Calculated properties

rhombohedral Hf2CrN (hafnium chromium nitride) [R-3m] by optB86b-vdW+SOC (remark: another spin order may be lower) -> total magnetic moment 2.44 μB per formula unit
osarsite (OsAsS) by r2SCAN+rVV10 -> total magnetic moment 0.00 μB per formula unit
monoclinic Cs2Na10Pt13Cu6Au4 [C2/m] by r2SCAN meta-GGA -> total magnetic moment 0.00 μB per formula unit
CrV2Te4 [C2/m] by DFT (PBEsol) -> total magnetic moment 3.49 μB per formula unit